Computed values

With r²SCAN+D4, we obtain for ZrO(TeO3) (P2_1/c) a unit cell volume of 309.4 Å³ and a number of atoms in the cell of 24.

With r²SCAN+U+rVV10, we obtain for Ni3Mo5Cl24 (P-31m) a conventional cell volume of 781.8 Å³ and a number of atoms in the cell of 32.

With PBEsol, we obtain for MgPb2Zn3Te6 (P3m1) a conventional cell volume of 405.4 Å³, a number of atoms in the cell of 12 and a volume per atom of 33.78 Å³.

Calculations on VNbO4 (Cmmm) with LDA yield a volume of the conventional unit cell (Z = 2) of 125.6 Å³.

Calculations on MgSc2O4 (I4/mmm) with r2SCAN yield a cell volume of 151.0 Å³ and a number of atoms in the cell of 14.

Calculations on C18H12F4I2N2 (P-1) with r²SCAN+rVV10 yield a cell volume V (38 atoms) of 438.1 Å³ and a volume per atom of 11.53 Å³.

Calculations on YAgP2S6 (P-31c) with r²SCAN+rVV10 yield a unit cell volume of 448.8 Å³ and a number of atoms in the cell of 20.

With MACE-MPA-0 (machine-learned potential), we obtain for TaMo2 (Fd-3m) a cell volume V of 400.8 Å³ and a number of formula units Z of 8.

With PBEsol, we obtain for LuHgPb (P6_3/mmc) (remark: doubtful: the cell's symmetry or starting geometry may have kept it from a lower structure) a cell volume V of 147.6 Å³ and a number of atoms in the cell of 6.

Calculations on Bi2SbTe3 (P-3m1) with r²SCAN+rVV10 yield a unit-cell volume of 411.7 Å³ and a number of formula units Z of 2.

With r2SCAN, we obtain for RbBiP2O7 (P1) a volume of the conventional unit cell of 179.5 Å³ and a number of formula units Z of 1.

With LDA, we obtain for Hg2Li2SrP2 (R-3m) a unit cell volume (hexagonal axes, 21 atoms) of 406.2 Å³.